Crystal, Space group, System, Theory, Remark, Result
ZrVB4, "P6/mmm, No. 191", "m/n superlattice, m = 1, n = 1", SCAN, -, electronic DOS in a window of about ±0.4 eV centered on the Fermi energy 0.312 states/eV per atom
Mo2InGaO6, "Pm, No. 6", -, SCAN, doubtful: it includes the strain energy of another functional's geometry, E_form -1.64 eV/atom
Ba4Zr3O10, "I4/mmm, No. 139", T = 300 K, r²SCAN, -, median heat-carrier MFP 2.9 nm; median speed of heat-carrying phonons 3.0 km/s; median relaxation time τ of the heat carriers 1.1 ps
"melt-quenched amorphous Hf-Si-O-N (cation ratio Hf:Si = 75:25, N/(N+O) = 0.45)", -, -, r²SCAN+rVV10, a learned potential made the glass, density ρ 8.379 g/cm3; Young's modulus 155.345 GPa; ⟨CN_cation⟩ 5.474; mean nearest-neighbour bond distance 2.058 Å; ΔE_f -2.598 eV/atom
Nb3Sb2Te5, "I-43m, No. 217", "substitutional O on the Te site, on the 12d position, fractional coordinates 0.25, 0.5, 0", r²SCAN with HSE06 band edges, -, no. of unpaired electrons for defect charge +1 1; no. of unpaired electrons for defect charge 0 0.00; no. of unpaired electrons for defect charge -1 1; no. of unpaired electrons for defect charge -2 0.00
ScZnIn2, "Ama2, No. 40", -, r²SCAN, -, reflectance at 450 nm 55 %; reflectance at 550 nm 66 %; reflectance at 633 nm 66 %; reflectance at 650 nm 66 %
copper(II) metasilicate, "Pmma, No. 51", [010] axis strained uniaxially by -1.5%, r²SCAN+D3(BJ), not the ground state; without LO-TO splitting, maximum zone-center phonon frequency (no LO-TO splitting) 1094 cm-1
Ni2PdSi4, "R-3m, No. 166", -, isotropic Eliashberg theory in r²SCAN, -, isotropic Eliashberg T_c 0.4 K